Compound, Space group, System, Functional, Remark, Result
Cl3 Nb1 O1, "P-42₁m, #113", -, r2SCAN+rVV10 shifted to the HSE06 gap, -, onset of direct absorption at 1 per μm 4.14 eV; computed onset above band gap 0.07 eV; onset of direct absorption at 10 per μm 4.19 eV; direct absorption at 589 nm 0.00 per μm; efficiency of an ideal solar cell 0.5 μm thick by direct absorption 0.0 %
trirutile-type LiV₂F₆, -, -, r2SCAN+U, -, absorption of a small sphere in water (400 to 700 nm) 0.02 μm²/μm³; absorption of a small sphere in water (700 to 1350 nm) 3.3 μm²/μm³
Rb5AuH4, C2/m, -, r2SCAN+rVV10, -, hole mass (along b) 0.80 m_e; hole mass (at 14° from the normal to the bc plane) 1.1 m_e; hole mass (at 14° from c) 1.5 m_e
Al2 C3 V5, "R-3m, #166", (01-12) surface, r2SCAN, -, surface energy 2.24 J/m²
ZrPN3, C2/c, at 600 K, r2SCAN, -, frequency below which heat is carried in 100 nm grains (50%) 122 cm-1; frequency below which heat is carried in 100 nm grains (90%) 583 cm-1
O5 S1 Te1, "P-1, #2", hole carriers, r2SCAN + spin-orbit coupling, "The holes are so heavy that they may hop rather than move in bands, which the calculation assumes", highest power factor over relaxation time (300 K) 2.4 ×10¹⁰ W/(m K² s); highest power factor over relaxation time (600 K) 2.5 ×10¹⁰ W/(m K² s); highest power factor over relaxation time (900 K) 2.8 ×10¹⁰ W/(m K² s)
Ca2 Ni1 O6 Pt1, "P2₁/c, #14", -, r2SCAN+U, -, shear modulus 55.7 GPa; Young's modulus 148 GPa; Poisson ratio 0.33; density 6.30 g/cm³; hydrostatic bulk modulus 142 GPa; universal anisotropy index 0.26
SrCaNiGa, R3m, -, r2SCAN+rVV10, -, Poisson ratio 0.40; density 3.66 g/cm³; hydrostatic bulk modulus 25.4 GPa
3R-MoS2, R3m, -, r2SCAN+rVV10 and r2SCAN, signs depend on the cell's orientation, piezoelectric strain coefficient (d15) 0.3 pC/N; piezoelectric strain coefficient (d22) -3.1 pC/N; piezoelectric strain coefficient (d31) -0.1 pC/N; piezoelectric strain coefficient (d33) 2.0 pC/N
K2 Pd2 Sn1, "P-3m1, #164", -, r2SCAN+rVV10, -, shear modulus 6 GPa; Young's modulus 15 GPa
C₂H₆CuISe, "P2₁/c, #14", -, r2SCAN+rVV10 shifted to the HSE06 gap, -, onset of direct absorption at 1 per μm 4.12 eV; computed onset above band gap 0.33 eV; onset of direct absorption at 10 per μm 4.39 eV; direct absorption at 589 nm 0.00 per μm; efficiency of an ideal solar cell 0.5 μm thick by direct absorption 0.0 %
F9 O3 V4, "P1, #1", -, r2SCAN+U, -, energy above hull 0.0 meV/atom; density 3.48 g/cm³
Al5 As1 P4, "I-4m2, #119", under uniaxial strain of -2.4% in the [100] direction, PET-OMAD-S (machine-learned potential), -, mean lattice thermal conductivity at 300 K 38.81 W/(m K); lattice thermal conductivity across the c axis at 300 K 45.01 W/(m K); mean lattice thermal conductivity at 300 K with a single isotope of each element 38.81 W/(m K)
Mn2Sn3O8, C2/m, -, r2SCAN+U, -, volume 13.0 Å³ per atom
PtSTe on BiBrTe, -, -, r2SCAN+rVV10, -, binding energy 13.0 meV/Å²; spacing 3.81 Å; interface dipole -0.0427 eV
C1 Se2, "Pnma, #62", -, rev-vdW-DF2, -, computed smallest direct gap 2.048 eV